DFT results

| formula | space group | system | functional | remark | result | experiment |
|---|---|---|---|---|---|---|
| monoclinic Al2Y4O9 | - | - | r²SCAN | - | calculated smallest direct band-gap energy Eg,dir 5.09 eV | - |
| Si (110)/AgInO2 (01-12) heterostructure | - | - | r2SCAN+rVV10 with HSE06 band edges | - | valence-band edge of Si above that of AgInO2 1.44 eV; conduction-band edge of Si above that of AgInO2 0.939 eV | - |
| Sr2PdAu2 | C2/m | - | r²SCAN | - | interband part of Im ε(ω) at a photon energy of 0.5 eV 48; interband part of Im ε(ω) at a photon energy of 0.75 eV 32; interband part of Im ε(ω) at a photon energy of 1 eV 17; interband part of Im ε(ω) at a photon energy of 1.25 eV 11; interband part of Im ε(ω) at a photon energy of 1.5 eV 12; interband part of Im ε(ω) at a photon energy of 2 eV 9.9 | - |
| ZrBaO3 | R-3 | - | r²SCAN | - | conduction-band effective mass parallel to the ab plane 0.82 m_e; electron m* (∥ c) 0.54 m_e | - |
| Zn4NiRh2 | I4/mmm | - | SevenNet-0 (machine-learned potential) | - | elastic stiffness coefficient c44 65.16 GPa; Poisson's ratio from the Hill-averaged bulk and shear moduli 0.369; longitudinal sound speed in the polycrystalline material 4.664 km s⁻¹; polycrystalline transverse sound velocity 2.125 km s⁻¹; elastic Debye temperature θD 289.9 K | - |
| Pu3LiK2O12 | R-3m | - | r²SCAN | - | magnitude of ms(Pu) with SOC 0.95 μB; total spin magnetization with SOC 0.97 μB per formula unit | - |
| RhNi2Co2 | C2/m | - | r²SCAN | - | occupation n_3d per Co atom 7.7; cobalt 3d band centre (filled states only, Fermi level at zero) -2.97 eV; occupation n_3d per Ni atom 8.8; nickel 3d band centre (filled states only, Fermi level at zero) -2.35 eV; occupation n_4d per Rh atom 8.4; rhodium 4d band centre (filled states only, Fermi level at zero) -3.28 eV | - |
| Al4Sc3Si2 | P-62m | - | r²SCAN | - | shear modulus 58.2 GPa; elastic modulus 146 GPa; Poisson coefficient 0.25; theoretical density 3.15 g cm⁻³; hydrostatic bulk modulus 97.3 GPa; universal anisotropy index A^U 0.23 | - |
| ordered GaSb0.5As0.5 | I-42d | - | r2SCAN+rVV10 | without LO-TO splitting | ω_max(Γ) 258 cm^-1 | - |
| Sn2Ag3Au7 | P2/m | substitutional In on the Sn site, 1 in 4 | MACE-MPA-0 (machine-learned potential) | doubtful | substitutional energy -0.2 eV | - |
| wurtzite ZnO | - | C interstitial | r2SCAN with HSE06 band edges | further charges may be stable | number of unpaired electrons per defect of charge +4 0.00; number of unpaired electrons per defect of charge +2 0.00; number of unpaired electrons per defect of charge +1 1 | - |
| PtP2 (100)/SrTiO3 (110) interface, lattice match 3 | - | - | r2SCAN+rVV10 | - | interfacial work of separation 1.13 J/m^2; shortest distance across the interface 1.63 Å; potential step due to the interface dipole 1.50 eV | - |
| layered VLiO2 | - | - | revPBE+D3 | - | lattice parameter a 2.814 Å; c lattice constant 14.570 Å | a = 2.83, c = 14.87 Å (O3) |
| La5Sb4S | I4/m | - | r²SCAN | - | formation energy per atom -1.7 eV/atom | - |
| antimonselite (Sb2Se3) | - | on the r2SCAN+rVV10 structure | HISS | - | calculated smallest direct band-gap energy Eg,dir 1.65 eV | smallest direct gap 1.17 eV (orthorhombic, 298 K) |
| In2HgTe | R-3m | - | r2SCAN+rVV10 | - | K0 36 GPa | - |
| Ga2SiSe | I-42d | interstitial H | HSE | - | transition level ε(+1/−1) measured from the VBM 1.16 eV; transition level ε(+1/−1) measured down from the CBM 0.60 eV | - |
| Ce3FeAlS7 | P63 | at 300 K | r²SCAN | - | κL,a 0.69 W/mK; κ_lat (b axis) 0.69 W/mK; κL along c 1.2 W/mK | - |
| RuNi2Se4 | P-1 | - | r²SCAN | - | Ni 3d PDOS at EF (states/eV/Ni atom) 0.69; Ru 4d PDOS at EF (states/eV/Ru atom) 0.82; Se 4p PDOS at EF (states/eV/Se atom) 0.35 | - |
| Y6SiAs2Te3 | C2/m | - | r2SCAN+rVV10 | - | EFG Vzz (Si) 0.30 ×10²¹ V/m²; Si quadrupolar asymmetry parameter ηQ 0.04; EFG Vzz (As) 0.79 ×10²¹ V/m²; As quadrupolar asymmetry parameter ηQ 0.34; absolute value of the nuclear quadrupole coupling constant of arsenic 5.91 MHz; max. NQR freq. (As) 3.01 MHz | - |
| Mg2Sn2AsP3 | C2 | electrons | HSE06+SOC | - | S at carrier concentration 1e+18 cm⁻³ and T = 300 K -252 μV K⁻¹; S at carrier concentration 1e+19 cm⁻³ and T = 300 K -94 μV K⁻¹; S at carrier concentration 1e+20 cm⁻³ and T = 300 K -76 μV K⁻¹ | - |
| amorphous In57Ga33Si10 oxide | - | - | r2SCAN+rVV10 | a learned potential made the glass | harmonic cV at 100 K 0.182 kJ/(kg K); harmonic cV at 150 K 0.264 kJ/(kg K); harmonic cV at 200 K 0.328 kJ/(kg K); harmonic cV at 250 K 0.376 kJ/(kg K); harmonic cV at room temperature 0.412 kJ/(kg K); harmonic cV at 400 K 0.459 kJ/(kg K) | - |
| pyrochlore V2Y2O7 | - | bands: r2scan, kelvin: 600 | r2SCAN+DMFT on the frontier bands at 600 K | - | instantaneous m_loc along one axis (DMFT, frontier bands) 1 μB | - |
| Sc2GeTe4 | C2/m | - | r2SCAN+SOC | The undoped crystal's own electrons and holes change the coefficient by 10 μV/K or more up to 10¹⁹ per cm³ at 600 K and up to 10²⁰ at 900 K, and the second set's often at heavier doping and lower temperature too. Those values, of which some even have their sign reversed, hang on the gap, and on giving electrons and holes the same relaxation time. r2SCAN usually makes a gap too narrow. HSE06 gives these bands a gap of 0.66 eV | smallest eigenvalue of the σ/τ tensor at zero doping and 300 K 0.0019 ×10¹⁸ per Ω m s; smallest eigenvalue of the σ/τ tensor at zero doping and 600 K 0.21 ×10¹⁸ per Ω m s; smallest eigenvalue of the σ/τ tensor at zero doping and 900 K 1.2 ×10¹⁸ per Ω m s | - |
| CsBiCuTe3 | P21/m | - | r2SCAN+rVV10 | - | occupation n_5p per Cs atom 6.0; cesium 5p band centre (filled states only, Fermi level at zero) -8.67 eV; occupation n_6s per Bi atom 1.9; bismuth 6s band centre (filled states only, Fermi level at zero) -10.48 eV; occupation n_6p per Bi atom 2.5; occupation n_3d per Cu atom 9.7 | - |
| S | Pa-3 | (201) face | r2SCAN+D4 | - | E_surf 0.1 J/m^2 | - |
| Os3AcTl2O12 | R-3m | - | r²SCAN | - | cell volume per atom 14 Å³/atom | - |
| SrCaMg2Ag4 | R-3m | - | r²SCAN | - | mean Bader charge on strontium atoms 1.37 e; mean Bader charge on calcium atoms 1.39 e; mean Bader charge on magnesium atoms 1.38 e; mean Bader charge on silver atoms -1.38 e | - |
| Pd2BaAs2 | I4/mmm | - | r²SCAN | - | stiffness coefficient c11 127 GPa; stiffness coefficient c12 58.0 GPa; stiffness coefficient c13 61.1 GPa; stiffness coefficient c33 127 GPa; stiffness coefficient c44 42.7 GPa; stiffness coefficient c66 28.3 GPa | - |
| ThTlNaCl6 | P-31c | - | r2SCAN+rVV10 | - | occupation n_6s per Tl atom 2.0; DOS-weighted average of E − E_VBM over occupied Tl 6s states -2.70 eV; occupation n_6p per Tl atom 0.7; occupation n_6d per Th atom 2.0; occupation n_5f per Th atom 0.6; DOS-weighted average of E − E_VBM over occupied Th 5f states -1.58 eV | - |
| C5H2BrI2N | Pnma | - | r2SCAN+rVV10 | - | EFG Vzz (N) -8.80 ×10²¹ V/m²; N quadrupolar asymmetry parameter ηQ 0.29; absolute value of the nuclear quadrupole coupling constant of nitrogen 4.35 MHz; max. NQR freq. (N) 3.58 MHz; EFG Vzz (Br) 78.6 ×10²¹ V/m²; Br quadrupolar asymmetry parameter ηQ 0.15 | - |
| BaSi | Cmcm | electrons | r2SCAN+SOC | The undoped crystal's own electrons and holes change the coefficient by 10 μV/K or more up to 10²¹ per cm³ at 300 K, up to 10²¹ at 600 K and up to 10²¹ at 900 K, and the second set's often at heavier doping and lower temperature too. Those values hang on the overlap, and on giving electrons and holes the same relaxation time. r2SCAN can close a real gap. HSE06 gives these bands no gap | S at carrier concentration 1e+18 cm⁻³ and T = 600 K -3 μV K⁻¹; S at carrier concentration 1e+19 cm⁻³ and T = 600 K -3 μV K⁻¹; S at carrier concentration 1e+20 cm⁻³ and T = 600 K -6 μV K⁻¹; S at carrier concentration 1e+21 cm⁻³ and T = 600 K -27 μV K⁻¹ | - |